Na8Au2Te5Cl30 in P-1, #2, (0 0 1) surface plane, slab: large by the study of adsorption in HSE06+D4 (starting from r²SCAN+rVV10's structures) → energy of adsorption of CO from the D4-corrected HSE06 hybrid functional -0.75 eV